GeSiO4 (#82), hole transport by r2SCAN+SOC (remark: The holes are so heavy that they may hop rather than move in bands, which the calculation assumes) -> highest power factor normalised by the relaxation time at 300 K 15 ×10¹⁰ W/(m K² s), highest power factor normalised by the relaxation time at 600 K 14 ×10¹⁰ W/(m K² s), highest power factor normalised by the relaxation time at 900 K 13 ×10¹⁰ W/(m K² s)
La2Si4CN6 (#62), n-type carriers by r2SCAN+SOC -> highest power factor normalised by the relaxation time at 300 K 6.8 ×10¹⁰ W/(m K² s), highest power factor normalised by the relaxation time at 600 K 15 ×10¹⁰ W/(m K² s), highest power factor normalised by the relaxation time at 900 K 20 ×10¹⁰ W/(m K² s)
CaMg3O4 (#65), n-type carriers by HSE06+SOC -> highest power factor normalised by the relaxation time at 300 K 2.5 ×10¹⁰ W/(m K² s), highest power factor normalised by the relaxation time at 600 K 6.9 ×10¹⁰ W/(m K² s), highest power factor normalised by the relaxation time at 900 K 12 ×10¹⁰ W/(m K² s)
AgP3S6 (#13), hole transport by HSE06+SOC -> highest power factor normalised by the relaxation time at 300 K 17 ×10¹⁰ W/(m K² s), highest power factor normalised by the relaxation time at 600 K 29 ×10¹⁰ W/(m K² s), highest power factor normalised by the relaxation time at 900 K 32 ×10¹⁰ W/(m K² s)
Li2PdF6 (#136), hole transport by r2SCAN+SOC (remark: The holes are so heavy that they may hop rather than move in bands, which the calculation assumes) -> highest power factor normalised by the relaxation time at 300 K 10 ×10¹⁰ W/(m K² s), highest power factor normalised by the relaxation time at 600 K 9.0 ×10¹⁰ W/(m K² s), highest power factor normalised by the relaxation time at 900 K 7.5 ×10¹⁰ W/(m K² s)
NbO(PO4) (#33), n-type carriers by r2SCAN+SOC -> highest power factor normalised by the relaxation time at 300 K 28 ×10¹⁰ W/(m K² s), highest power factor normalised by the relaxation time at 600 K 39 ×10¹⁰ W/(m K² s), highest power factor normalised by the relaxation time at 900 K 44 ×10¹⁰ W/(m K² s)
SrCa2BN3 (#123), n-type carriers by r2SCAN+SOC (remark: The undoped crystal's own electrons and holes change the coefficient by 10 μV/K or more up to 10¹⁸ per cm³ at 600 K and up to 10¹⁹ at 900 K, and the second set's often at heavier doping and lower temperature too. Those values hang on the gap, and on giving electrons and holes the same relaxation time. r2SCAN usually makes a gap too narrow. HSE06 gives these bands a gap of 0.87 eV) -> highest power factor normalised by the relaxation time at 300 K 2.6 ×10¹⁰ W/(m K² s), highest power factor normalised by the relaxation time at 600 K 7.0 ×10¹⁰ W/(m K² s), highest power factor normalised by the relaxation time at 900 K 12 ×10¹⁰ W/(m K² s)
MgZnS2 (R3m), electrons by HSE06+SOC -> highest power factor normalised by the relaxation time at 300 K 2.0 ×10¹⁰ W/(m K² s), highest power factor normalised by the relaxation time at 600 K 5.4 ×10¹⁰ W/(m K² s), highest power factor normalised by the relaxation time at 900 K 9.6 ×10¹⁰ W/(m K² s)